When BaSc2O4 (Fd-3m) is calculated with r2SCAN, the K/μ is 3.98, the longitudinal sound velocity is 6.15 km s⁻¹, the vt is 2.67 km s⁻¹, the average sound speed v_avg is 3.01 km s⁻¹, the Debye temperature TD is 364 K and the lower limit of lattice thermal conductivity is 1.0 W/(m K).
When Y5O10Te2Cl3 (C2/m, no. 12) is calculated with r2SCAN, the Vzz(Te) is -49.3 ×10²¹ V/m² and the Te-site field-gradient asymmetry parameter is 0.17.
We ran HSE06 on the rubidium lead protactinium oxide Rb3Pb2PaO6 (P-3m1, no. 164) and found that its calculated smallest direct gap is 3.92 eV, its calculated fundamental gap including spin–orbit effects is 3.68 eV and its calculated minimum direct band gap with spin-orbit coupling is 3.83 eV.
When the scandium aluminum carbide Sc3AlC4 (Immm, no. 71) is calculated with r2SCAN, the average imaginary part of the interband relative permittivity (800–2500 nm) is 20.
We ran PBEsol on the point defect V_Si⁰ in cobalt aluminum silicide CoAlSi (F-43m, no. 216) (periodic cell with 24 atoms) and found that its density of states within about 0.4 eV of the Fermi energy is 0.618 states/eV per atom.
When the sodium lanthanum cadmium chloride NaLaCdCl6 (P-31c, no. 163) is calculated with HSE06, the calculated energy band gap is 5.72 eV.
We ran r2SCAN on PtSrGeSi (Cmcm, no. 63) and found that its D(EF) with spin-orbit interaction is 0.39 per eV per atom.
When the Sr-Ru-Ga compound SrRu2Ga3 (P6/mmm, no. 191) is calculated with PET-MAD-S 1.6 (machine-learned potential), the shear modulus (VRH average) is 59.05 GPa, the Young's modulus E in the Hill approximation is 150.1 GPa, the stiffness matrix element C11 is 153.1 GPa, the stiffness matrix element C12 is 57.81 GPa, the stiffness matrix element C13 is 87.67 GPa and the stiffness matrix element C33 is 256.0 GPa.